{"formula": "CuAu-ordered InGaP2", "sg": "P-4m2", "xc": "PBE", "energy of mixing from InP and GaP in the F-43m structure [meV/atom]": 20.50}